SbOI in Pnma | r²SCAN+rVV10 | unit cell volume 322.6 Å³ | number of atoms in the cell 12 | volume per atom 26.88 Å³
monoclinic Ca6Li2NaN3Te3 in C2/m | HSE06 | unit cell volume 627.2 Å³ | number of formula units Z 2
α-SnCN2H5I3 in Amm2 | GGA-PBEsol | cell volume V (24 atoms) 491.5 Å³ | volume per atom 20.48 Å³
hexagonal InNi2 | r²SCAN | volume of the unit cell 81.60 Å³ | number of formula units Z 2 | volume per atom 13.60 Å³
tetragonal lutetium monotelluride in P4/nmm | OFR2 | unit-cell volume 105.0 Å³ | number of atoms in the cell 4
rhombohedral YCsS2 in R-3m | vdW-DF3-opt2 | volume of the conventional unit cell (hexagonal axes) 340.0 Å³ | number of atoms in the cell 12 | volume per atom 28.34 Å³
hexagonal MnHf3Sc3TeSe in P-6 | MACE-MPA-0 (machine-learned potential) | unit cell volume 185.5 Å³ | number of atoms in the cell 9
TiCu3AgAl in Amm2 | PET-MAD-S 1.6 (machine-learned potential) | unit-cell volume (12 atoms) 164.5 Å³
cubic iron monosilicide in Pm-3m | MS0 | unit cell volume (2 atoms) 20.28 Å³
triclinic AlTlCu2S3Se in P1 | LDA | unit cell volume (8 atoms) 160.6 Å³
monoclinic tin(II) oxalate in C2/c | r²SCAN+rVV10 | cell volume V 368.9 Å³ | number of formula units Z 4
K2PbO2 in P-1 | r²SCAN+rVV10 | cell volume (20 atoms) 436.0 Å³
monoclinic PdRbP in C2/m | r²SCAN+rVV10 | cell volume V (12 atoms) 333.5 Å³ | volume per atom 27.79 Å³
γ-TiCu in P4/nmm | GGA-PBEsol | volume of the unit cell 55.31 Å³ | number of formula units Z 2
tetragonal GeSiS4 in I-4 | HSE06 | unit cell volume 282.6 Å³ | number of formula units Z 2 | volume per atom 23.55 Å³
orthorhombic SnAuAgLi2S4 in I222 | PET-OMAD-S+D3(BJ) (machine-learned potential) (remark: doubtful: it relaxed to a cell whose proportions differ from the given one's by over 8%) | volume of the unit cell 337.3 Å³ | number of atoms in the cell 18